Pb6ZnS7 in R-3m
functional: DFT (PBEsol)
cell volume V (hexagonal axes, Z = 3): 1013 Å³

lead metatantalate in P4/mmm
functional: r²SCAN+rVV10
unit-cell volume (9 atoms): 123.9 Å³

Ba6V12O35(O2) in P1
functional: r2SCAN meta-GGA
unit cell volume: 850.9 Å³
number of atoms in the cell: 55
volume per atom: 15.47 Å³

chalcopyrite copper aluminum sulfide
functional: DFT (PBEsol)
volume of the unit cell: 289.2 Å³
number of atoms in the cell: 16
volume per atom: 18.07 Å³

PtAuMg6 in P-6m2
functional: WC
unit cell volume (8 atoms): 145.7 Å³

Rb2MgCdF6 in Fm-3m
functional: HSE06 hybrid DFT
conventional cell volume: 616.4 Å³
number of formula units Z: 4
volume per atom: 15.41 Å³

BaScIn in P4/nmm
functional: r2SCAN meta-GGA
cell volume V: 210.4 Å³
number of atoms in the cell: 6
volume per atom: 35.07 Å³

cubic BAs in F-43m
functional: DFT (PBEsol)
volume of the conventional unit cell (8 atoms): 109.1 Å³
volume per atom: 13.63 Å³

Cd2SnSiP4 in I-4
functional: HSE06 hybrid DFT
cell volume V: 372.8 Å³
number of atoms in the cell: 16

Fe2CoCuB4 in Imm2
functional: DFT (PBEsol)
unit-cell volume (Z = 2): 125.7 Å³
volume per atom: 7.858 Å³

LaZr2Ag in P4mm
functional: r2SCAN meta-GGA
conventional cell volume (4 atoms): 100.0 Å³

Ag6O2ClI in P4/mmm
functional: MACE-MPA-0 (machine-learned potential)
volume of the conventional unit cell: 191.1 Å³
number of atoms in the cell: 10
volume per atom: 19.11 Å³

NbW2Se4Te2 in P3m1
functional: rVV10
conventional cell volume (9 atoms): 215.8 Å³
volume per atom: 23.98 Å³

ScBSO2 in Cc
functional: MACE-MPA-0 (machine-learned potential)
volume of the conventional unit cell: 253.4 Å³
number of atoms in the cell: 20

K2CdThTeS3 in Pm
functional: r²SCAN+D4
unit cell volume: 233.8 Å³
number of atoms in the cell: 8

NaTe in P6_3/mmc
functional: PET-OMAD-S (machine-learned potential)
conventional cell volume: 247.3 Å³
number of atoms in the cell: 8
volume per atom: 30.91 Å³

Magnéli phase V6O11
functional: r²SCAN+U
cell volume V: 344.1 Å³
number of atoms in the cell: 34

Ti4Ta3VC8 in C2/m
functional: DFT (PBE)
volume of the unit cell (32 atoms): 335.3 Å³

Ag2TeSeS2 in Cc
functional: r2SCAN meta-GGA
unit cell volume (24 atoms): 587.8 Å³

SnSi2 in I4/mmm
functional: DFT (PBEsol)
cell volume V: 113.0 Å³
number of atoms in the cell: 6
volume per atom: 18.84 Å³

MoPt2 in Immm
functional: MEAM (force field)
unit cell volume (Z = 2): 89.28 Å³
volume per atom: 14.88 Å³

YHBrI in R3m
functional: HSE06+D3(BJ)
cell volume (hexagonal axes, Z = 3): 276.7 Å³

rhodium sesquisulfide in Pbcn
functional: MS2
cell volume (20 atoms): 315.2 Å³

CsKBi2O4 in C2
functional: DFT (PBEsol)
unit-cell volume: 350.1 Å³
number of atoms in the cell: 16
volume per atom: 21.88 Å³